Calculated properties

Task: estimate the r2SCAN-L result for InTiPt6 (P4/mmm).
Answer: volume of the unit cell (Z = 1) 127.8 Å³ and volume per atom 15.97 Å³

Q: What does r²SCAN give for Ti3FeS6 (P-31c)?
A: The unit cell volume (Z = 2) is 360.6 Å³.

Q: What does rev-vdW-DF2 give for MoSn2S6 (C2/m)?
A: The unit-cell volume is 386.0 Å³ and the number of atoms in the cell is 18.

Q: What does PBE give for As2OTe2 (P4/nmm)?
A: The volume of the conventional unit cell (Z = 2) is 233.7 Å³.

Q: What does SCAN give for TiTe (P-6m2)?
A: The volume of the unit cell (Z = 1) is 41.59 Å³ and the volume per atom is 20.80 Å³.

Q: What does r²SCAN give for Bi4Pb7Se13 (C2/m)?
A: The volume of the unit cell is 1432 Å³, the number of atoms in the cell is 48 and the volume per atom is 29.84 Å³.

Task: estimate the PBE result for Cu2LaPS2 (I4/mmm).
Answer: cell volume (Z = 2) 280.8 Å³

Q: What does r2SCAN+U give for triclinic WCuO4?
A: The cell volume V is 133.7 Å³, the number of formula units Z is 2 and the volume per atom is 11.14 Å³.

Q: What does PET-MAD-S 1.6 (machine-learned potential) give for In3CuLa (Fmm2)?
A: The volume of the conventional unit cell (20 atoms) is 469.1 Å³.

Task: estimate the PET-OMat-S (machine-learned potential) result for NiCoRu (P21/m).
Answer: cell volume 71.09 Å³ and number of atoms in the cell 6

Task: estimate the r²SCAN result for Be2Ir (I4/mmm).
Answer: volume of the conventional unit cell (6 atoms) 60.30 Å³

Task: estimate the r²SCAN result for WTi2O6 (P21/c).
Answer: unit cell volume 383.0 Å³ and number of atoms in the cell 36

Task: estimate the r2SCAN+U+rVV10 result for Mn2PdO6 (P-31m).
Answer: cell volume (9 atoms) 96.66 Å³ and volume per atom 10.74 Å³

Q: What does r²SCAN give for Ir2Mg4B3 (C2/m)?
A: The unit cell volume is 256.1 Å³, the number of atoms in the cell is 18 and the volume per atom is 14.23 Å³.

Q: What does r2SCAN+rVV10 give for OsRbCsO4 (I-4)?
A: The unit cell volume is 362.2 Å³ and the number of formula units Z is 2.

Q: What does r2SCAN+rVV10 give for Ag2Pt3TiSe6 (P-3m1)?
A: The cell volume is 241.9 Å³, the number of atoms in the cell is 12 and the volume per atom is 20.16 Å³.

Q: What does PET-MAD-S 1.6 (machine-learned potential) give for Zn3MgSb2S (P4/mmm)?
A: The cell volume is 166.5 Å³ and the number of atoms in the cell is 7.

Task: estimate the PBEsol result for InCuTi2 (I4/mmm).
Answer: volume of the unit cell 257.3 Å³ and number of atoms in the cell 16

Task: estimate the vdW-DF-cx result for Bi2SeS2 (Pnma).
Answer: unit cell volume (Z = 4) 507.2 Å³

Q: What does r²SCAN give for GaYGe (P3m1)?
A: The cell volume (3 atoms) is 63.18 Å³.

Q: What does r²SCAN give for HgSb2O6 (P-31m)?
A: The volume of the conventional unit cell is 119.9 Å³ and the number of formula units Z is 1.

Task: estimate the PET-OMAD-S (machine-learned potential) result for NbTa2TiGe4 (I-4m2).
Answer: conventional cell volume 277.9 Å³ and number of formula units Z 2

Task: estimate the r²SCAN result for Pt2NBr (P-4m2).
Answer: unit cell volume 66.95 Å³, number of formula units Z 1 and volume per atom 16.74 Å³

Task: estimate the AM05 result for CaP2GeO6 (R-3) (remark: doubtful: the cell's symmetry or starting geometry may have kept it from a lower structure).
Answer: volume of the unit cell (hexagonal axes, Z = 3) 405.3 Å³

Q: What does r²SCAN give for MgLi2Si (R-3m)?
A: The cell volume V (hexagonal axes) is 403.2 Å³ and the number of formula units Z is 6.

Task: estimate the HSE06 result for FeB (Cmcm) (remark: doubtful: the run may have ended in a false, metastable or unconverged electronic or spin state).
Answer: volume of the conventional unit cell 68.14 Å³, number of atoms in the cell 8 and volume per atom 8.518 Å³

Task: estimate the r²SCAN result for Rb2Pb2Si4O11 (P-1).
Answer: cell volume V 321.1 Å³ and number of formula units Z 1

Q: What does r²SCAN give for IrSbTe (P213)?
A: The cell volume V is 268.0 Å³ and the number of formula units Z is 4.

Task: estimate the PBE result for scheelite-type HfSiO4 (I41/a).
Answer: unit-cell volume 237.0 Å³ and number of formula units Z 4

Q: What does r²SCAN give for NbTaS5 (P1)?
A: The unit cell volume (21 atoms) is 486.5 Å³.

Q: What does LDA give for ZnHg2Be3S6 (P3m1)?
A: The cell volume is 214.9 Å³, the number of formula units Z is 1 and the volume per atom is 17.91 Å³.

Q: What does mBEEF give for BaMgAsH (P3m1)?
A: The conventional cell volume is 91.50 Å³ and the number of atoms in the cell is 4.